DFT results

tetragonal MgIn2Ga (#123)
functional: DFT-r2SCAN
convex hull distance ΔE_hull: 74 meV per atom
atomization energy per atom: 2.37 eV atom⁻¹
electronic density of states at the Fermi level N(EF): 0.33 per eV per atom
γ_bare: 3.12 mJ/(mol K²)
ρ: 6.04 g/cm^3